[r²SCAN] GaAlO3 [R32]: gap slope with pressure = 47.1 meV/GPa, computed gap slope with log volume = -11.6 eV, computed least direct gap slope with log volume = -12.1 eV, hydrostatic bulk modulus = 246 GPa
[r2SCAN+rVV10] niobium oxytriiodide [C2]: gap slope with pressure = -16.4 meV/GPa, computed gap slope with log volume = 0.26 eV, computed least direct gap slope with log volume = 0.17 eV, hydrostatic bulk modulus = 15.8 GPa
[r2SCAN+rVV10] strontium dithionate [R3]: gap slope with pressure = -72.8 meV/GPa, computed gap slope with log volume = 0.64 eV, computed least direct gap slope with log volume = -0.20 eV, hydrostatic bulk modulus = 8.8 GPa
[r2SCAN+rVV10] C10H8CaCuO11 [C2/c]: gap slope with pressure = 5.1 meV/GPa, computed gap slope with log volume = -0.22 eV, computed least direct gap slope with log volume = 0.01 eV, hydrostatic bulk modulus = 43.9 GPa
[r²SCAN] BaSr2TeO6 [P2_1/c]: gap slope with pressure = 68.0 meV/GPa, computed gap slope with log volume = -6.65 eV, computed least direct gap slope with log volume = -7.69 eV, hydrostatic bulk modulus = 97.8 GPa
[r2SCAN+U] Cs2MnV2O6Br2 [Cmm2]: gap slope with pressure = -127 meV/GPa, computed gap slope with log volume = 2.30 eV, computed least direct gap slope with log volume = 2.18 eV, log moment slope with log volume = 0.11, hydrostatic bulk modulus = 18.1 GPa
[r²SCAN] monoclinic NaSbS2 [C2/c]: gap slope with pressure = -188 meV/GPa, computed gap slope with log volume = 4.71 eV, computed least direct gap slope with log volume = 3.83 eV, hydrostatic bulk modulus = 25.1 GPa
[r2SCAN+rVV10] TlErS2 [R-3m] (remark: 4f levels left out): gap slope with pressure = -15.1 meV/GPa, computed gap slope with log volume = 0.82 eV, hydrostatic bulk modulus = 54.7 GPa
[r2SCAN+U] CoPtF6 [P-31c]: gap slope with pressure = 7.8 meV/GPa, computed gap slope with log volume = -0.47 eV, computed least direct gap slope with log volume = 0.06 eV, log moment slope with log volume = -0.03, hydrostatic bulk modulus = 59.8 GPa
[r²SCAN] Sr2BiScO6 [R-3]: gap slope with pressure = 50.6 meV/GPa, computed gap slope with log volume = -7.12 eV, computed least direct gap slope with log volume = -7.12 eV, hydrostatic bulk modulus = 141 GPa
[r²SCAN] RaBi2O6 [P-31m]: gap slope with pressure = 29.8 meV/GPa, computed gap slope with log volume = -2.05 eV, computed least direct gap slope with log volume = -1.71 eV, hydrostatic bulk modulus = 68.7 GPa
[r2SCAN+rVV10] Cu2MgGeTe4 [I-42m]: gap slope with pressure = 21.5 meV/GPa, computed gap slope with log volume = -1.13 eV, computed least direct gap slope with log volume = -2.74 eV, hydrostatic bulk modulus = 52.7 GPa
[r²SCAN] CaAgTeF [P4/nmm]: gap slope with pressure = 65.2 meV/GPa, computed gap slope with log volume = -3.78 eV, computed least direct gap slope with log volume = -3.73 eV, hydrostatic bulk modulus = 58.0 GPa
[r²SCAN] Mg2Si2As3P [C2]: gap slope with pressure = -41.4 meV/GPa, computed gap slope with log volume = 2.83 eV, computed least direct gap slope with log volume = 2.83 eV, hydrostatic bulk modulus = 68.3 GPa
[r2SCAN+rVV10] Rb3PaS8 [I-42m]: gap slope with pressure = -6.2 meV/GPa, computed gap slope with log volume = 0.13 eV, computed least direct gap slope with log volume = 0.18 eV, hydrostatic bulk modulus = 21.6 GPa
[r2SCAN+U] SrCrF5 [P212121]: gap slope with pressure = 7.2 meV/GPa, computed gap slope with log volume = -0.26 eV, computed least direct gap slope with log volume = -0.71 eV, log moment slope with log volume = 0.03, hydrostatic bulk modulus = 35.3 GPa